crystal & space group & functional & result \\
\hline
Rb4Pt2S2TeSe & Cm & PET-OMAD-S (machine-learned potential) & unit-cell volume 572.3 Å³; number of atoms in the cell 20; volume per atom 28.62 Å³ \\
Cd$_{2}$HgZnS$_{4}$ & P3m1, No. 156 & r²SCAN & unit-cell volume 192.8 Å³; number of formula units Z 1; volume per atom 24.10 Å³ \\
L12 scandium trialuminide & - & AM05 & unit-cell volume (Z = 1) 67.45 Å³ \\
Ba$_{2}$GaO$_{4}$ & I4/mmm, No. 139 & AM05 & unit-cell volume 214.3 Å³; number of atoms in the cell 14 \\